Calculated properties

DFT (r2SCAN) predicts that B₂NP (R3m) has a volume of the unit cell (hexagonal axes) of 105.6 Å³ and a number of formula units Z of 3.